* skutterudite Sn₃Ir₂Se₃: r2SCAN shifted to the HSE06 gap long-wavelength limit of the optical refractive index n∞ 3.63, high-frequency dielectric constant 13.2, 589 nm refractive index 4.38, birefringence Δn at long wavelengths 0.009, birefringence Δn at 589 nm 0.017, photon energy at which the direct absorption coefficient reaches 1 μm⁻¹ 1.22 eV